- Sc4InN5 (space group C2/m): r2SCAN+D3(BJ) unit cell volume (20 atoms) 229.9 Å³
- Ce2CuPuS5 (space group No. 36): r2SCAN unit cell volume (36 atoms) 793.4 Å³
- γ-Si3N4 (space group Fd-3m): PBEsol cell volume (56 atoms) 464.7 Å³
- Al3As4B2N (space group No. 160): MACE-MPA-0 (machine-learned potential) volume of the unit cell (hexagonal axes) 501.4 Å³, number of formula units Z 3, volume per atom 16.71 Å³
- F2O2S (space group No. 42): r2SCAN+rVV10 conventional cell volume 272.8 Å³, number of formula units Z 4
- Lu2ScIn (space group P4/mmm): r2SCAN volume of the conventional unit cell 101.2 Å³, number of formula units Z 1, volume per atom 25.30 Å³
- TiPd8Al2 (space group Immm): r2SCAN cell volume (Z = 2) 329.1 Å³
- CdHgSe7Zn5 (space group No. 160): r2SCAN+D4 cell volume V (hexagonal axes) 1015 Å³, number of formula units Z 3, volume per atom 24.18 Å³
- AlSb2Zr2 (space group No. 44): r2SCAN+rVV10 unit cell volume (Z = 8) 875.2 Å³, volume per atom 21.88 Å³
- CTe2 (space group Pnma): r2SCAN+D3(BJ) volume of the unit cell (Z = 4) 417.2 Å³, volume per atom 34.77 Å³
- cubic antiperovskite Ca3OSn: PBEsol cell volume 108.8 Å³, number of formula units Z 1, volume per atom 21.77 Å³
- PdPtSb2 (space group No. 164): r2SCAN+rVV10 unit cell volume (Z = 1) 82.08 Å³
- zincblende TeZn: optB86b-vdW volume of the unit cell 230.3 Å³, number of formula units Z 4
- SrAuF5 (space group P-1): HSE06 unit cell volume (7 atoms) 131.4 Å³
- ordered Ti0.5Zr0.5SnBi (space group No. 99): HSE06 unit cell volume (6 atoms) 142.0 Å³
- AlAs2Ga (space group No. 160): HSE06 cell volume V (hexagonal axes) 550.6 Å³, number of formula units Z 6, volume per atom 22.94 Å³
- C2Ge5Ta2Zr (space group No. 139): r2SCAN volume of the conventional unit cell (Z = 2) 316.8 Å³, volume per atom 15.84 Å³
- As2CaIr2 (space group No. 154): r2SCAN unit cell volume 298.5 Å³, number of atoms in the cell 15, volume per atom 19.90 Å³
- Bi2Ga2Se3Te3 (space group R3m): r2SCAN+rVV10 conventional cell volume (hexagonal axes) 844.7 Å³, number of formula units Z 3
- ordered Hf0.5Ti0.5O2 (space group No. 18): MACE-MPA-0 (machine-learned potential) unit cell volume (12 atoms) 137.9 Å³, volume per atom 11.49 Å³
- PdPtNi2 (space group Cmmm): EAM (force field) conventional cell volume (8 atoms) 102.0 Å³, volume per atom 12.75 Å³
- rocksalt AgBr (space group No. 225): PET-OMAD-S (machine-learned potential) volume of the conventional unit cell (Z = 4) 182.9 Å³
- In2Al2SbAs3 (space group R3m): PET-OMat-S (machine-learned potential) unit-cell volume (hexagonal axes) 671.0 Å³, number of formula units Z 3
- Cu2MgPdSc4 (space group No. 166): r2SCAN cell volume (hexagonal axes, Z = 3) 445.4 Å³